DFT results

Crystal	Space group	Theory	Unit cell volume [Å³]	Number of formula units Z
CdZn2S3	I-4m2	Stillinger-Weber (force field)	256.2	2